Simulation summary

At the DFT (PBEsol) level, PdPbF6 (R-3) (remark: doubtful: two programs disagree under PBEsol) shows a unit cell volume (hexagonal axes) of 389.5 Å³ and a number of formula units Z of 3.
At the PET-OMat-S (machine-learned potential) level, HfZrTi4V2Si8 (Cmmm) shows a unit cell volume of 482.3 Å³, a number of formula units Z of 2 and a volume per atom of 15.07 Å³.
At the r2SCAN meta-GGA level, weberite Pb2Sb2O7 (Ima2, No. 46) shows a unit cell volume (44 atoms) of 620.8 Å³.
According to DFT (PBEsol), AgSb3Te4 (I4/mmm, No. 139) has a unit cell volume (Z = 2) of 458.9 Å³.